Simulation summary

ordered Si$_{0.5}$Ge$_{0.5}$ (P6$_{3}$mc, hexagonal) / SCAN+rVV10 / unit cell volume (16 atoms): 335.8 Å³ / volume per atom: 20.99 Å³
Zr2N (P42/mnm) / rev-vdW-DF2 / conventional cell volume (Z = 2): 96.08 Å³
cobalt nickel silicide (CoNi$_{2}$Si$_{6}$) (P$\bar{3}$m1, trigonal) / PET-OMat-S (machine-learned potential) / unit cell volume (9 atoms): 117.5 Å³ / volume per atom: 13.05 Å³
intermetallic MgYPt$_{2}$ (Fm$\bar{3}$m, cubic) / DFT-PBEsol / unit cell volume (Z = 4): 292.9 Å³
rhombohedral perovskite LaGaO$_{3}$ / DFT-HSE06 / unit cell volume (hexagonal axes, Z = 6): 352.5 Å³ / volume per atom: 11.75 Å³
Hf5Zn2Al (Fmmm) / DFT-PBEsol (remark: doubtful: it relaxed to a cell whose proportions differ from the given one's by over 8%) / unit cell volume (32 atoms): 592.8 Å³
lithium vanadium fluoride (LiVF$_{3}$) (R3c, rhombohedral) / DFT-r2SCAN / unit cell volume (hexagonal axes, 30 atoms): 324.0 Å³
SeO$_{2}$Br$_{2}$ (P4/mmm, tetragonal) / DFT-PBEsol / cell volume (Z = 1): 107.5 Å³